Computed values

At the r2SCAN meta-GGA level, Fe1 Mo1 P2 Sr1 in I4̄m2, tetragonal shows a unit cell volume of 187.3 Å³ and a number of formula units Z of 2.
According to GGA-PBE, ReMn2Cu3Al6 in C2/m has a unit cell volume (24 atoms) of 324.7 Å³.